U2O5 [#63]; r2SCAN+U; unit-cell volume (Z = 4): 376.6 Å³; volume per atom: 13.45 Å³
HgAg2GeTe2S2 [#1]; DFT-r2SCAN; volume of the unit cell: 219.0 Å³; number of formula units Z: 1
Mg3Rh4Sn4 [Immm]; DFT-r2SCAN; volume of the unit cell: 404.4 Å³; number of atoms in the cell: 22
LaScGe3 [P63/mmc]; DFT-PBEsol; cell volume V: 215.3 Å³; number of formula units Z: 2
Ag3KRb2C6 [#12]; MACE-MPA-0 (machine-learned potential); cell volume V (24 atoms): 633.8 Å³
BeHF [#145]; r2SCAN+rVV10; unit-cell volume: 83.43 Å³; number of atoms in the cell: 9
Ta3Al [Pm-3n]; DFT-r2SCAN; unit cell volume (Z = 2): 138.9 Å³; volume per atom: 17.36 Å³
Al2TiGe [#119]; DFT (LDA); volume of the unit cell: 118.2 Å³; number of atoms in the cell: 8
Cr3Sn [Pm-3n]; DFT-HSE06; unit cell volume: 105.1 Å³; number of atoms in the cell: 8
AlY3N [#221]; DFT-r2SCAN; cell volume V (Z = 1): 108.5 Å³; volume per atom: 21.69 Å³
Y3Zr2N4 [P-3m1]; rev-vdW-DF2; unit cell volume: 135.6 Å³; number of atoms in the cell: 9
wurtzite CdS [P63mc]; MACE-MPA-0 (machine-learned potential); volume of the unit cell: 105.3 Å³; number of atoms in the cell: 4
PdFr2F5 [#123]; DFT-r2SCAN; unit cell volume (8 atoms): 185.3 Å³
Lu2Pt [I4/mmm]; DFT-r2SCAN; unit cell volume (6 atoms): 142.8 Å³; volume per atom: 23.80 Å³
ZnSrSi [#109]; PET-MAD-S 1.6 (machine-learned potential); cell volume: 281.9 Å³; number of formula units Z: 4; volume per atom: 23.49 Å³
cubic BAs [F-43m]; DFT (LDA); unit cell volume: 106.0 Å³; number of formula units Z: 4
Bi2AuY [#129]; r2SCAN+rVV10; cell volume: 205.1 Å³; number of formula units Z: 2
YbSr2H2Cl2F2 [#64]; DFT-r2SCAN; unit cell volume: 633.6 Å³; number of formula units Z: 4; volume per atom: 17.60 Å³
V3GaC [Cmcm]; MACE-MPA-0 (machine-learned potential); volume of the conventional unit cell: 238.1 Å³; number of formula units Z: 4
KH2N [#11]; r2SCAN+D4; cell volume V (Z = 2): 103.1 Å³
Pu3CdRb2O12 [#1]; DFT-r2SCAN; volume of the conventional unit cell (18 atoms): 331.6 Å³
CdZr3 [#221]; SCAN+rVV10; cell volume V (Z = 1): 86.83 Å³
Al2Ni2Ca [#69]; MACE-MPA-0 (machine-learned potential); conventional cell volume (20 atoms): 336.5 Å³
InPt4Co3 [#123]; DFT-r2SCAN; conventional cell volume (Z = 1): 115.8 Å³; volume per atom: 14.48 Å³
Ta3IrLa2O12 [#2]; r2SCANh; volume of the conventional unit cell: 484.6 Å³; number of formula units Z: 2
MgInBi [F-43m]; WC; volume of the conventional unit cell: 351.6 Å³; number of atoms in the cell: 12; volume per atom: 29.30 Å³
Bi2BaNa4 [#166]; r2SCAN+rVV10; cell volume (hexagonal axes, 21 atoms): 684.0 Å³
Rh3As2 [#115]; DFT-r2SCAN; conventional cell volume (5 atoms): 77.22 Å³
MgZnO2 [P-4m2]; WC; unit cell volume (4 atoms): 47.36 Å³
GeO [#198]; SCAN+rVV10; unit cell volume: 113.4 Å³; number of formula units Z: 4; volume per atom: 14.18 Å³
RaYMn2O6 [Pmc21]; DFT-r2SCAN; unit cell volume: 236.4 Å³; number of atoms in the cell: 20
SrAg2Ga3 [Cmcm]; DFT-r2SCAN; volume of the conventional unit cell (24 atoms): 502.8 Å³